DFT results

InCr2BS6 (P-1) was studied in r²SCAN+rVV10, where its cell volume V equals 378.8 Å³, its number of atoms in the cell equals 20 and its volume per atom equals 18.94 Å³.
SrTiO₃ (#99) was studied in PBEsol, where its unit cell volume (Z = 1) equals 58.86 Å³.
TiVC2 (R-3m) was studied in PET-MAD-S 1.6 (machine-learned potential), where its cell volume V (hexagonal axes) equals 114.7 Å³ and its number of atoms in the cell equals 12.
Within MACE-MPA-0 (machine-learned potential), ZrS (#129) is found to have a cell volume V (4 atoms) of 72.49 Å³.
Within r²SCAN+rVV10, Zr2Sn (P4/nmm) is found to have a unit cell volume of 136.6 Å³, a number of atoms in the cell of 6 and a volume per atom of 22.76 Å³.
Within PBEsol, Sc₅Ag₄Al (#123) is found to have a volume of the conventional unit cell of 193.1 Å³ and a number of formula units Z of 1.
Within PBEsol, chalcopyrite AgGaSe₂ is found to have a conventional cell volume of 391.3 Å³, a number of formula units Z of 4 and a volume per atom of 24.46 Å³.
Ni₆Ag₂SnPb₁₁ (#6) was studied in PBEsol, where its unit cell volume equals 436.8 Å³ and its number of formula units Z equals 1.